Calculated properties

Q: What does r²SCAN+rVV10 give for orthorhombic Sc2Se3(001) deposited on γ-Sr2GeSe4(100)?
A: The work of separation is 0.62 J/m^2, the shortest distance across the interface is 2.79 Å and the interfacial dipole energy is 1.53 eV.

Task: estimate the DFT (r2SCAN) result for Ba6RhPdAg2 [P21/c].
Answer: principal EFG component Vzz at the Rh site -0.99 ×10²¹ V/m², Rh quadrupolar asymmetry parameter ηQ 0.75, principal EFG component Vzz at the Pd site -1.55 ×10²¹ V/m², Pd quadrupolar asymmetry parameter ηQ 0.37, magnitude of CQ(Pd) 24.8 MHz and highest nuclear quadrupole resonance frequency of palladium 7.24 MHz

Task: estimate the r²SCAN+rVV10 result for AlSiNSeF2 [Cc, No. 9].
Answer: computed band gap 2.66 eV

Task: estimate the hybrid DFT (HSE06) result for CuAg3Cd2Ge2S2Te6 [P1, No. 1].
Answer: volume per atom 28.9 Å³ per atom

Task: estimate the r²SCAN shifted to the HSE06 gap result for RbLuMo2O8 [P-3m1, No. 164].
Answer: RI (long-wavelength limit) 1.80, high-frequency dielectric constant ε∞ 3.24, refractive index at 589 nm 1.84, birefringence in the long-wavelength limit 0.038, Δn at 589 nm 0.039 and Abbe number Vd 30

Q: What does hybrid DFT (HSE06) give for Lu4Hf3O12 [P-1, No. 2]?
A: The length of lattice vector a is 6.244 Å, the cell parameter along the b axis is 6.271 Å, the unit-cell parameter c is 6.458 Å, the ρ is 9.815 g cm⁻³, the mean NN distance is 2.097 Å and the shortest interatomic contact is 2.044 Å.

Q: What does DFT (PBEsol) give for neutral N_i in Al5N4P [I-4m2, No. 119] (relative to the pure elements, supercell of 50 atoms)?
A: The ΔEf is -0.57 eV.

Q: What does PBEsol+DMFT at 600 K with a fixed double counting give for Cr5CoGa3 [I4mm, No. 107] (double counting: fixed, bands: pbesol, kelvin: 600)?
A: The smaller of the magnetic-ion shares of the valence and conduction band edge states in DMFT, taken as 0 when no gap exists or a wide band sets it is 0.00 %.

Task: estimate the MS1 result for ScAl5N6 [P-4m2].
Answer: conduction-band effective mass 0.56 m_e

Q: What does DFT (r2SCAN) give for ordered SrMg0.5Zn1.5 [Imm2, No. 44]?
A: The elastic constant C11 is 41.4 GPa, the elastic constant C12 is 26.0 GPa, the elastic constant C13 is 28.8 GPa, the elastic constant C22 is 43.9 GPa, the elastic constant C23 is 29.7 GPa and the elastic constant C33 is 52.7 GPa.

Q: What does DFT (PBEsol) give for Ag4Si [Im-3m, No. 229]?
A: The volume per atom is 19.3 Å³ per atom.

Task: estimate the hybrid DFT (HSE06) result for ordered Ge0.5Si0.5 [P2_1, No. 4].
Answer: computed band gap 1.00 eV
Experiment gives Ge0.5Si0.5 (alloy, amorphous) an optical gap of 1.45 eV (film, hydrogenated a-Si,Ge:H, about 50 at.% Ge, glow discharge, Tauc plot).

Task: estimate the r²SCAN+rVV10 result for the (010) face of Y2InSe [Cmcm, No. 63].
Answer: WF 3.00 eV

Q: What does DFT (r2SCAN) give for CrPuS3 [Pnma, No. 62]?
A: The closest Cr–S contact distance is 2.37 Å and the closest Pu–S contact distance is 2.92 Å.

Task: estimate the DFT (r2SCAN) result for NiAs-type scandium monotelluride [P6_3/mmc, No. 194].
Answer: formation energy -1.34 eV per atom

Q: What does r²SCAN+rVV10 give for C11H16N2O6Zn [P1, No. 1]?
A: The elastic constant C24 is 5.2 GPa, the elastic constant C25 is 3.3 GPa, the elastic constant C26 is 7.7 GPa, the elastic constant C34 is 18.2 GPa, the elastic constant C35 is 20.9 GPa and the elastic constant C36 is 5.3 GPa.

Task: estimate the hybrid DFT (HSE06) result for La2Ga3C [Imm2, No. 44].
Answer: computed band gap 0.00 eV

Task: estimate the PET-OMAD-S (machine-learned potential) result for Cu2ZnSiSe2Te2 [Fmm2, No. 42] (uniaxial strain ε = -2% along [001]).
Answer: lowest ω_opt(Γ) (< 0 if imaginary) 51.14 cm^-1

Q: What does DFT (r2SCAN) give for VW4Cr5 [P4/mmm, No. 123]?
A: The Fermi-level DOS projected onto V 3d orbitals (per eV per V atom) is 0.40, the Fermi-level DOS projected onto W 5d orbitals (per eV per W atom) is 0.16 and the Fermi-level DOS projected onto Cr 3d orbitals (per eV per Cr atom) is 0.33.

Q: What does mBEEF give for LaInTe2 [R3m, No. 160] (uniaxial strain ε = -2% along [11-20])?
A: The volume per atom is 38.4 Å³ per atom.

Task: estimate the DFT (r2SCAN) result for the (001) face of HfSiAs [P4/nmm, No. 129].
Answer: specific surface energy 0.82 J/m^2

Task: estimate the DFT (r2SCAN) result for SrCaTi2Ge2O10 [P21].
Answer: maximum polar LO phonon wavenumber 886 cm^-1

Q: What does DFT (r2SCAN) give for CaAg4Ga2 [P4_2/mnm, No. 136]?
A: The principal EFG component Vzz at the Ca site is -0.13 ×10²¹ V/m², the Ca quadrupolar asymmetry parameter ηQ is 0.94, the magnitude of CQ(Ca) is 0.126 MHz, the highest nuclear quadrupole resonance frequency of calcium is 0.024 MHz, the principal EFG component Vzz at the Ag site is -2.60 ×10²¹ V/m² and the Ag quadrupolar asymmetry parameter ηQ is 0.00.

Q: What does r²SCAN+SOC give for free holes in iodine oxytrifluoride [P2_12_12_1, No. 19]?
A: The thermopower at 600 K for a doping level of 1e+18 cm⁻³ is 676 μV/K, the thermopower at 600 K for a doping level of 1e+19 cm⁻³ is 478 μV/K, the thermopower at 600 K for a doping level of 1e+20 cm⁻³ is 283 μV/K and the thermopower at 600 K for a doping level of 1e+21 cm⁻³ is 115 μV/K.